DFT results

With r²SCAN, we obtain for Fe2 Ga1 Sc2 (space group Immm) a calculated band gap of 0.00 eV.
With HSE06, we obtain for C32H36Al2Cl2CrN2S2 (space group P-1) a calculated band gap of 3.77 eV.
With r2SCAN+U, we obtain for CuPtO4 (space group P21/c) a calculated band gap of 0.00 eV.
With HSE06, we obtain for CuC4ONH7Cl (space group C2/m) a calculated band gap of 4.14 eV.
Calculations on ScCo4Sn (space group F-43m) with r²SCAN yield a calculated band gap of 0.00 eV.
With r²SCAN, we obtain for Np4 Pu1 S10 (space group I4/m) a calculated band gap of 0.35 eV.
With HSE06, we obtain for Se4 Sn7 Te3 (space group R3m) a calculated band gap of 0.00 eV.
With GW (G₀W₀@r2SCAN), we obtain for a two-dimensional crystal of In1 Si1 Te3 (+1.5% biaxial strain in its plane) a calculated band gap of 1.94 eV.
Calculations on In1 La1 Sr2 (space group P4mm) with r²SCAN yield a calculated band gap of 0.00 eV.
Calculations on Ag1 Cs2 F3 (space group C2/c) with HSE06 yield a calculated band gap of 4.36 eV.
Calculations on Ge2Sn3S6Se4 (space group P3m1) (on the lattice of Ti2Sn3S6Se4) with r2SCAN+D3(BJ) yield a calculated band gap of 0.41 eV.
With HISS+SOC, we obtain for Ba4GaGe7 (space group P-6m2) a calculated band gap of 0.00 eV.
With G0W0 with spin-orbit coupling, we obtain for AlGeSe (space group R-3m) a calculated band gap of 1.60 eV.
With GW (G₀W₀@PBEsol), we obtain for AuVF6 (space group R-3) (+2% uniaxial strain along [0001]) a calculated band gap of 2.49 eV.
With HSE06, we obtain for BaZnCl4 (space group Pnna) a calculated band gap of 6.27 eV.
Calculations on Cs1 Nd1 S2 (space group P6_3/mmc) (-1.5% biaxial strain in the (0001) plane) with PBEsol yield a calculated band gap of 0.00 eV.